Computed values

Crystal; Space group; Method; Result
C5H12Br3Cu2N; P-1; r2SCAN+SOC; "magnitude of the valence-band spin splitting 0.00 meV; valence-band spin-splitting strength α_v 0.00 eV Å; energy separation of the spin-split conduction bands 0.00 meV; k-linear conduction-band spin-splitting coefficient 0.00 eV Å"
Mg5Te4S; P3m1; r2SCAN+SOC; "magnitude of the valence-band spin splitting 0.00 meV; energy separation of the spin-split conduction bands 0.00 meV"
NbCa7Si2N9; P21/m; r2SCAN+SOC; "magnitude of the valence-band spin splitting 0.00 meV; valence-band spin-splitting strength α_v 0.00 eV Å; energy separation of the spin-split conduction bands 0.00 meV; k-linear conduction-band spin-splitting coefficient 0.00 eV Å"
Pa4Li3RbO12; Im-3; r2SCAN+SOC; "magnitude of the valence-band spin splitting 0.00 meV; valence-band spin-splitting strength α_v 0.00 eV Å; energy separation of the spin-split conduction bands 0.00 meV; k-linear conduction-band spin-splitting coefficient 0.00 eV Å"
YPbNaBr6; P-31c; r2SCAN+SOC; "magnitude of the valence-band spin splitting 0.00 meV; valence-band spin-splitting strength α_v 0.00 eV Å; energy separation of the spin-split conduction bands 0.00 meV; k-linear conduction-band spin-splitting coefficient 0.00 eV Å"
Mo3Se2S4; P3m1; r2SCAN+SOC; "magnitude of the valence-band spin splitting 180 meV; energy separation of the spin-split conduction bands 3 meV"
HP2-SiS2; -; r2SCAN+SOC; "magnitude of the valence-band spin splitting 0.00 meV; valence-band spin-splitting strength α_v 0.00 eV Å; energy separation of the spin-split conduction bands 0.00 meV; k-linear conduction-band spin-splitting coefficient 0.00 eV Å"
CsSrAsCl6; P312; r2SCAN+SOC; "magnitude of the valence-band spin splitting 0.00 meV; energy separation of the spin-split conduction bands 170 meV"
Zn4(P2Se6)3; C2/m; r2SCAN+SOC; "magnitude of the valence-band spin splitting 0.00 meV; valence-band spin-splitting strength α_v 0.00 eV Å; energy separation of the spin-split conduction bands 0.00 meV; k-linear conduction-band spin-splitting coefficient 0.00 eV Å"
Ba2LaAg5S6; C2/m; r2SCAN+SOC; "magnitude of the valence-band spin splitting 0.00 meV; valence-band spin-splitting strength α_v 0.00 eV Å; energy separation of the spin-split conduction bands 0.00 meV; k-linear conduction-band spin-splitting coefficient 0.00 eV Å"
Nb6Mg3O11; P-3m1; r2SCAN+SOC; "magnitude of the valence-band spin splitting 0.00 meV; valence-band spin-splitting strength α_v 0.00 eV Å; energy separation of the spin-split conduction bands 0.00 meV; k-linear conduction-band spin-splitting coefficient 0.00 eV Å"
Cs2AgI3; Pnma; r2SCAN+SOC; "magnitude of the valence-band spin splitting 0.00 meV; valence-band spin-splitting strength α_v 0.00 eV Å; energy separation of the spin-split conduction bands 0.00 meV; k-linear conduction-band spin-splitting coefficient 0.00 eV Å"